DFT results

Crystal  Symmetry  Theory  Result
VCl3  No. 167  hybrid DFT (HSE06)  unit-cell volume (hexagonal axes, 24 atoms) 520.8 Å³
CoPd2Re  No. 139  DFT-LDA  conventional cell volume 103.7 Å³; number of atoms in the cell 8
TiNbSi4  No. 12  DFT (r2SCAN)  cell volume 349.5 Å³; number of atoms in the cell 24
La8P2Te4SeS  No. 12  BEEF-vdW  unit cell volume 990.6 Å³; number of formula units Z 2; volume per atom 30.96 Å³